Calculated properties

KGeTe₂ (P-42₁c, no. 114) by GGA-PBEsol -> cell volume 1163 Å³, number of formula units Z 8, volume per atom 36.34 Å³
Cu₂SiS₃ (Imm2, no. 44) by r2SCAN+rVV10 -> cell volume 206.9 Å³, number of atoms in the cell 12